Simulation summary

Crystal & Symmetry & Functional & Result \\
\hline
Co$_5$Zn$_2$AlB$_2$ & P4/mbm & r2SCAN & free-carrier plasma frequency 3.64 eV; rms electron group velocity at E$_F$ 3.58 ×10⁵ m/s; bulk resistivity × electron mean free path 14.2 ×10⁻¹⁶ Ω m²; minimum plasma energy ħω_p 2.72 eV; highest plasma frequency ω$_p$ in any direction 5.00 eV; ρλ product along the best axis 7.64 ×10⁻¹⁶ Ω m² \\
IrPt$_2$Ga$_8$ & C2/m & r2SCAN & Ir 5d PDOS at E$_F$ (states/eV/Ir atom) 0.29; Pt 5d PDOS at E$_F$ (states/eV/Pt atom) 0.20; Ga 4s PDOS at E$_F$ (states/eV/Ga atom) 0.055; Ga 4p PDOS at E$_F$ (states/eV/Ga atom) 0.19 \\